{"compound": "BaYAgSe3", "space_group": "Cmcm, No. 63", "method": "r2SCAN+rVV10", "net magnetic moment [μB per atom]": 0.00}
{"compound": "Al3BN2P2", "space_group": "P-4m2, No. 115", "method": "PET-OMAD-S (machine-learned potential)", "lowest optical phonon at the zone centre (negative if imaginary) [cm⁻¹]": 156.2, "mean lattice thermal conductivity at 300 K [W/(m K)]": 99.56, "lattice thermal conductivity across the c axis at 300 K [W/(m K)]": 112.2, "lattice thermal conductivity along the c axis at 300 K [W/(m K)]": 74.19, "mean lattice thermal conductivity at 300 K with a single isotope of each element [W/(m K)]": 100.4}